{"compound": "orthorhombic SrGa2Ge", "space_group": "#62", "method": "r²SCAN", "energy above the ground-state hull [meV atom⁻¹]": 92, "cohesive energy E_c [eV atom⁻¹]": 3.27, "electronic density of states at the Fermi level N(E_F) [per eV per atom]": 0.24, "unrenormalised electronic heat capacity coefficient [mJ/(mol K²)]": 2.28, "density [g/cm3]": 5.43}
{"compound": "monoclinic PdSnSe4", "space_group": "#10", "method": "r2SCAN+rVV10", "energy above the ground-state hull [meV atom⁻¹]": 7, "cohesive energy E_c [eV atom⁻¹]": 3.50, "electronic density of states at the Fermi level N(E_F) [per eV per atom]": 0.10, "unrenormalised electronic heat capacity coefficient [mJ/(mol K²)]": 1.44, "density [g/cm3]": 6.48, "ΔH_f (incl. SOC) [eV atom⁻¹]": -0.377}
{"compound": "tetragonal Ti2TaNi9", "space_group": "#123", "method": "r²SCAN", "energy above the ground-state hull [meV atom⁻¹]": 69, "cohesive energy E_c [eV atom⁻¹]": 5.29, "electronic density of states at the Fermi level N(E_F) [per eV per atom]": 0.84, "unrenormalised electronic heat capacity coefficient [mJ/(mol K²)]": 23.9, "density [g/cm3]": 9.56, "ΔH_f (incl. SOC) [eV atom⁻¹]": -0.358}
{"compound": "Ni6In2N", "space_group": "P4/mmm", "method": "r²SCAN", "energy above the ground-state hull [meV atom⁻¹]": 38, "cohesive energy E_c [eV atom⁻¹]": 4.26, "electronic density of states at the Fermi level N(E_F) [per eV per atom]": 0.70, "unrenormalised electronic heat capacity coefficient [mJ/(mol K²)]": 14.85, "density [g/cm3]": 9.20}
{"compound": "rhombohedral CaIr6Al12", "space_group": "#166", "method": "r²SCAN", "energy above the ground-state hull [meV atom⁻¹]": 121, "cohesive energy E_c [eV atom⁻¹]": 5.38, "electronic density of states at the Fermi level N(E_F) [per eV per atom]": 0.32, "unrenormalised electronic heat capacity coefficient [mJ/(mol K²)]": 14.2, "density [g/cm3]": 7.88, "ΔH_f (incl. SOC) [eV atom⁻¹]": -0.745}
{"compound": "hexagonal Y3RuIn3Ge2", "space_group": "#189", "method": "r²SCAN", "energy above the ground-state hull [meV atom⁻¹]": 0.0, "cohesive energy E_c [eV atom⁻¹]": 4.47, "electronic density of states at the Fermi level N(E_F) [per eV per atom]": 0.28, "unrenormalised electronic heat capacity coefficient [mJ/(mol K²)]": 5.85, "density [g/cm3]": 7.15}
{"compound": "orthorhombic YSc2Au", "space_group": "#63", "method": "r²SCAN", "energy above the ground-state hull [meV atom⁻¹]": 84, "cohesive energy E_c [eV atom⁻¹]": 4.37, "electronic density of states at the Fermi level N(E_F) [per eV per atom]": 0.85, "unrenormalised electronic heat capacity coefficient [mJ/(mol K²)]": 8.04, "density [g/cm3]": 6.33, "ΔH_f (incl. SOC) [eV atom⁻¹]": -0.499}
{"compound": "monoclinic Sc6GeS5", "space_group": "#12", "method": "r²SCAN", "energy above the ground-state hull [meV atom⁻¹]": 7, "cohesive energy E_c [eV atom⁻¹]": 5.51, "electronic density of states at the Fermi level N(E_F) [per eV per atom]": 0.43, "unrenormalised electronic heat capacity coefficient [mJ/(mol K²)]": 12.1, "density [g/cm3]": 3.81}
{"compound": "hexagonal Ca2Pd3Ag", "space_group": "#194", "method": "r²SCAN", "energy above the ground-state hull [meV atom⁻¹]": 11, "cohesive energy E_c [eV atom⁻¹]": 3.83, "electronic density of states at the Fermi level N(E_F) [per eV per atom]": 0.39, "unrenormalised electronic heat capacity coefficient [mJ/(mol K²)]": 5.58, "density [g/cm3]": 7.21}
{"compound": "orthorhombic CaIn3Sn", "space_group": "#63", "method": "r²SCAN", "energy above the ground-state hull [meV atom⁻¹]": 52, "cohesive energy E_c [eV atom⁻¹]": 2.81, "electronic density of states at the Fermi level N(E_F) [per eV per atom]": 0.36, "unrenormalised electronic heat capacity coefficient [mJ/(mol K²)]": 4.30, "density [g/cm3]": 6.15, "ΔH_f (incl. SOC) [eV atom⁻¹]": -0.306}
{"compound": "tetragonal ScMgTi", "space_group": "#129", "method": "r²SCAN", "energy above the ground-state hull [meV atom⁻¹]": 54, "cohesive energy E_c [eV atom⁻¹]": 3.45, "electronic density of states at the Fermi level N(E_F) [per eV per atom]": 0.77, "unrenormalised electronic heat capacity coefficient [mJ/(mol K²)]": 5.46, "density [g/cm3]": 3.02}
{"compound": "rhombohedral La2CoNi3", "space_group": "#166", "method": "r²SCAN", "energy above the ground-state hull [meV atom⁻¹]": 82, "cohesive energy E_c [eV atom⁻¹]": 4.57, "electronic density of states at the Fermi level N(E_F) [per eV per atom]": 0.68, "unrenormalised electronic heat capacity coefficient [mJ/(mol K²)]": 9.60, "density [g/cm3]": 8.70}